Computed values

Formula  Symmetry  System  Functional  Remark  Result  measured
Fe2B  I4/mcm  at 3 GPa  PBEsol+DMFT  -  coefficient of the T-linear term in the electronic heat capacity 34.74 mJ/(mol K²)  Fe2B (I4/mcm) at ambient pressure: Sommerfeld coefficient = 10.641 mJ/(mol K²)
Ti3GaC4  Pm-3m, No. 221  -  r2SCAN, harmonic  -  ω_upper/ω_lower of the lowest phonon gap (r2SCAN, 1 if none) 1; zero-point energy (r2SCAN) 72.6 meV per atom; r2SCAN vibrational entropy at 298 K 128.8 J/(mol K); harmonic ρc_v(298 K) from r2SCAN 2.97 MJ/(m³·K)  -
AgCoP  P4/nmm, No. 129  -  PBEsol+DMFT  -  coefficient of the T-linear term in the electronic heat capacity 8.910 mJ/(mol K²)  -
Hf6NiGa2  P-62m, No. 189  -  r²SCAN  -  energy above hull (E_hull) 0.0 meV per atom; cohesive energy Ec 5.81 eV per atom; DOS(EF) 0.86 per eV per atom; Sommerfeld constant without mass enhancement 18.27 mJ/(mol K²); theoretical density 12.21 g/cm³; heat of formation with spin-orbit effects included -0.429 eV per atom  -
Ba2Ti2O5  Imma  -  r2SCAN+U  -  energy above hull (E_hull) 48 meV per atom; DOS(EF) 0.08 per eV per atom; Sommerfeld constant without mass enhancement 1.62 mJ/(mol K²); theoretical density 5.54 g/cm³  -
TaVPt6  Cmmm, No. 65  -  PBEsol+DMFT  -  coefficient of the T-linear term in the electronic heat capacity 17.240 mJ/(mol K²)  -
La6Ru2Sn  C2/m, No. 12  -  r²SCAN  -  energy above hull (E_hull) 77 meV per atom; cohesive energy Ec 4.79 eV per atom; DOS(EF) 0.78 per eV per atom; Sommerfeld constant without mass enhancement 16.56 mJ/(mol K²); theoretical density 7.23 g/cm³; heat of formation with spin-orbit effects included -0.404 eV per atom  -
pyrochlore calcium pyroantimonate (Ca2Sb2O7)  -  -  r2SCAN, harmonic  -  ω_upper/ω_lower of the lowest phonon gap (r2SCAN, 1 if none) 1.01; zero-point energy (r2SCAN) 69.3 meV per atom; r2SCAN vibrational entropy at 298 K 195 J/(mol K)  -
Sr2InRuO6  P21/c, No. 14  -  r²SCAN  -  entropy of lattice vibrations at 50 K 16 J/(mol K); entropy of lattice vibrations at 100 K 61 J/(mol K); entropy of lattice vibrations at 200 K 153 J/(mol K); entropy of lattice vibrations at 298 K 228 J/(mol K); entropy of lattice vibrations at 600 K 383 J/(mol K); entropy of lattice vibrations at 1000 K 506 J/(mol K)  -
strontium metavanadate (SrV2O6)  C2/c, No. 15  -  r²SCAN  -  entropy of lattice vibrations at 50 K 27.9 J/(mol K); entropy of lattice vibrations at 100 K 70.2 J/(mol K); entropy of lattice vibrations at 200 K 146.7 J/(mol K); entropy of lattice vibrations at 298 K 207.0 J/(mol K); entropy of lattice vibrations at 600 K 337.5 J/(mol K); entropy of lattice vibrations at 1000 K 444.6 J/(mol K)  -
NiSn:Zn (1 Zn_Ni per 10 Ni sites)  -  -  r²SCAN  -  volume change on formation from the elements -9.85 %; formation energy -0.248 eV/atom; energy relative to competing phases 0.0074 eV/atom  -
Sc3AlO  Pm-3m, No. 221  -  GGA-PBEsol  -  lowest zone-center optical phonon frequency (negative if imaginary) 230.5 cm^-1; αV/3 (300 K) 10.05 ppm/°C; mode-averaged Grüneisen parameter at T = 300 K 1.491; Cp at 300 K 111.65 J/(mol K); entropy (298.15 K) 118.70 J/(mol K)  -
Y8Te4SeS3  R-3m, No. 166  -  r2SCAN+rVV10  -  energy above hull (E_hull) 40 meV per atom; cohesive energy Ec 5.45 eV per atom; DOS(EF) 0.31 per eV per atom; Sommerfeld constant without mass enhancement 11.5 mJ/(mol K²); theoretical density 5.76 g/cm³; heat of formation with spin-orbit effects included -1.904 eV per atom  -
1T-titanium ditelluride (TiTe2)  P-3m1, No. 164  +0.5% uniaxial deformation along [1-100]  PBEsol+DMFT  -  coefficient of the T-linear term in the electronic heat capacity 3.747 mJ/(mol K²)  -
CuNbSe3  R-3, No. 148  -  PBEsol+DMFT  -  coefficient of the T-linear term in the electronic heat capacity 3.775 mJ/(mol K²)  -
YInP2O8  I-4m2, No. 119  -  PET-OMAD-S (machine-learned potential)  -  αV/3 (300 K) 5.665 ppm/°C; α⊥c(300 K) 5.462 ppm/°C; CTE ∥ c at 300 K 6.071 ppm/°C; mode-averaged Grüneisen parameter at T = 300 K 0.925; Cp at 300 K 204.5 J/(mol K); entropy (298.15 K) 199.6 J/(mol K)  -
type-IV clathrate silicon (Si)  P6/mmm, No. 191  -  r²SCAN  -  entropy of lattice vibrations at 50 K 0.8 J/(mol K); entropy of lattice vibrations at 100 K 4.0 J/(mol K); entropy of lattice vibrations at 200 K 12.1 J/(mol K); entropy of lattice vibrations at 298 K 19.3 J/(mol K); entropy of lattice vibrations at 600 K 34.8 J/(mol K); entropy of lattice vibrations at 1000 K 47.0 J/(mol K)  Si (diamond, Fd-3m): standard entropy = 18.8 J/(mol K) (298 K)
La2Be2O5  C2/c  -  r2SCAN, harmonic  -  ω_upper/ω_lower of the lowest phonon gap (r2SCAN, 1 if none) 1; zero-point energy (r2SCAN) 75.8 meV per atom; r2SCAN vibrational entropy at 298 K 164.7 J/(mol K)  -
ordered ZnIn1.5Ga4.5  Immm, No. 71  -  r²SCAN  -  energy above hull (E_hull) 75 meV per atom; cohesive energy Ec 2.48 eV per atom; DOS(EF) 0.32 per eV per atom; Sommerfeld constant without mass enhancement 5.32 mJ/(mol K²); theoretical density 6.74 g/cm³  -
Cu5Zn8  -  -  r²SCAN  -  volume change on formation from the elements -3.48 %; formation energy -156 kJ/mol; energy relative to competing phases -52 kJ/mol; E 192 GPa; modulus of hydrostatic compression 126 GPa; elastic shear modulus 77 GPa  -
Pt3Sn2Bi  Cmcm, No. 63  -  r²SCAN  -  energy above hull (E_hull) 18 meV per atom; cohesive energy Ec 4.79 eV per atom; DOS(EF) 0.39 per eV per atom; Sommerfeld constant without mass enhancement 5.46 mJ/(mol K²); theoretical density 13.48 g/cm³; heat of formation with spin-orbit effects included -0.415 eV per atom  -
Y3Cu4Ge4  Immm, No. 71  -  r²SCAN  -  energy above hull (E_hull) 0.0 meV per atom; cohesive energy Ec 4.64 eV per atom; DOS(EF) 0.19 per eV per atom; Sommerfeld constant without mass enhancement 5.1 mJ/(mol K²); theoretical density 7.00 g/cm³  -
NpMn2Si2  I4/mmm, No. 139  -  r²SCAN  -  energy above hull (E_hull) 0.0 meV per atom; cohesive energy Ec 4.60 eV per atom; DOS(EF) 0.28 per eV per atom; Sommerfeld constant without mass enhancement 3.35 mJ/(mol K²); theoretical density 7.89 g/cm³; heat of formation with spin-orbit effects included -0.553 eV per atom  -
Ba2GdO4  I4/mmm, No. 139  -  r²SCAN  -  energy above hull (E_hull) 86 meV per atom; cohesive energy Ec 5.67 eV per atom; DOS(EF) 0.65 per eV per atom; Sommerfeld constant without mass enhancement 10.78 mJ/(mol K²); theoretical density 6.35 g/cm³  -
Pu3GeC  P63/mmc, No. 194  -  r²SCAN  -  energy above hull (E_hull) 0.0 meV per atom; cohesive energy Ec 4.79 eV per atom; DOS(EF) 0.93 per eV per atom; Sommerfeld constant without mass enhancement 11.00 mJ/(mol K²); theoretical density 12.77 g/cm³; heat of formation with spin-orbit effects included -0.538 eV per atom  -
Zr2Co2Sn  Cmmm, No. 65  (110)-oriented surface, 3.7 Å thick layer  PBEsol+DMFT  -  coefficient of the T-linear term in the electronic heat capacity 15.615 mJ/(mol K²)  -
Ti3NbN4  Pm-3m  -  r²SCAN  -  Cv(50 K) 15.2 J/(mol K); Cv(100 K) 58.4 J/(mol K); Cv(200 K) 118.4 J/(mol K); Cv(298 K) 152.0 J/(mol K); Cv(600 K) 184.8 J/(mol K); Cv(1000 K) 194.4 J/(mol K)  -
Na4PbCe3S8  R-3m, No. 166  -  r²SCAN  -  energy above hull (E_hull) 2 meV per atom; cohesive energy Ec 4.48 eV per atom; DOS(EF) 0.93 per eV per atom; Sommerfeld constant without mass enhancement 35.2 mJ/(mol K²); theoretical density 4.12 g/cm³; heat of formation with spin-orbit effects included -1.796 eV per atom  -
CsAgPb2Cl7  I-4m2, No. 119  -  r2SCAN+rVV10  -  energy above hull (E_hull) 109 meV per atom; cohesive energy Ec 3.09 eV per atom; DOS(EF) 0.30 per eV per atom; Sommerfeld constant without mass enhancement 7.8 mJ/(mol K²); theoretical density 4.59 g/cm³; heat of formation with spin-orbit effects included -1.279 eV per atom  -
Ru6Al2GaB6  C2/m, No. 12  -  PBEsol+DMFT  -  coefficient of the T-linear term in the electronic heat capacity 12.29 mJ/(mol K²)  -
L12 Pd3Sn  -  -  PET-OMAD-S (machine-learned potential)  doubtful: differences from other cells or methods may come from unequal k-meshes, smearings or other settings  αV/3 (300 K) 12.93 ppm/°C; mode-averaged Grüneisen parameter at T = 300 K 2.482; Cp at 300 K 99.04 J/(mol K); entropy (298.15 K) 152.40 J/(mol K)  linear thermal expansion coefficient = 12.8 10⁻⁶/K (293 K)
Ti3PtC  R-3c  -  r2SCAN, harmonic  -  ω_upper/ω_lower of the lowest phonon gap (r2SCAN, 1 if none) 1.09; zero-point energy (r2SCAN) 53.2 meV per atom; r2SCAN vibrational entropy at 298 K 123.5 J/(mol K)  -